First-principles data

A-type lutetium oxide by optB88-vdW -> volume of the unit cell (5 atoms) 64.98 Å³
orthorhombic Al3CoTi2 [Cmmm] by GGA-PBEsol -> cell volume V 173.1 Å³, number of atoms in the cell 12, volume per atom 14.43 Å³
tetragonal Pb3O4 (red lead) [P42/mbc] by revPBE+D3 -> conventional cell volume 529.2 Å³, number of atoms in the cell 28
monoclinic La4N2O3 [C2/m] by GGA-PBEsol -> unit cell volume (18 atoms) 338.6 Å³, volume per atom 18.81 Å³
rhombohedral Bi4Ti3O12 (bismuth titanate) [R-3] by r²SCAN -> cell volume V (hexagonal axes, Z = 3) 688.0 Å³
tetragonal Hf3Te2 [I4/mmm] by rev-vdW-DF2 -> volume of the unit cell 245.1 Å³, number of formula units Z 2
AgH4WNSe4 [I-4] by r²SCAN+D3(BJ) -> cell volume V (22 atoms) 400.4 Å³
CaPtSiN [P4/nmm] by PET-OMAD-S (machine-learned potential) -> unit cell volume (Z = 2) 126.0 Å³
rhombohedral Mn4S2Te3Zn [R3m] by GGA-PBEsol -> volume of the conventional unit cell (hexagonal axes) 763.9 Å³, number of formula units Z 3
orthorhombic CuNi2 [Immm] by r²SCAN -> cell volume V (6 atoms) 64.80 Å³, volume per atom 10.80 Å³
orthorhombic Ru7Ti2 [Fmmm] by GGA-PBEsol -> unit cell volume 515.7 Å³, number of formula units Z 4
orthorhombic Cd5STe5Zn [Pmm2] by PET-OMat-S (machine-learned potential) -> conventional cell volume 399.9 Å³, number of formula units Z 1, volume per atom 33.32 Å³